Computed values

At the DFT-PBEsol level, ordered Rb0.5Cs0.25K0.25AgS (space group C2/m, no. 12) shows a CBM effective mass of 0.08 m0.
According to DFT-PBEsol, Pb3STe2 (space group P3m1, no. 156) has an enthalpy of formation of -0.26 eV per atom.
At the HISS level, Sr2CuO3 (space group Immm) (+2% uniaxial strain along [001]) shows an electronic density of states near the Fermi level (within about 0.2 eV) of 0.086 states/eV per atom, a strain energy E_s of 2.933 meV atom⁻¹ and a uniaxial stress (+ tensile, − compressive) of 3.228 GPa.
At the r2SCAN+rVV10 level, NaTe2Tl (space group P-6m2, no. 187) shows a Fermi-level DOS projected onto Tl 6s orbitals (per eV per Tl atom) of 0.007, a Fermi-level DOS projected onto Tl 6p orbitals (per eV per Tl atom) of 0.002, a Fermi-level DOS projected onto Te 5s orbitals (per eV per Te atom) of 0.001 and a Fermi-level DOS projected onto Te 5p orbitals (per eV per Te atom) of 0.021.